Simulation summary

B1 rubidium fluoride
functional: SCAN
conventional cell volume: 176.7 Å³
number of atoms in the cell: 8

uranium hafnium antimonide U<sub>3</sub>HfSb<sub>5</sub> (P6<sub>3</sub>/mcm, hexagonal)
functional: GGA-PBE
unit-cell volume: 457.2 Å³
number of atoms in the cell: 18
volume per atom: 25.40 Å³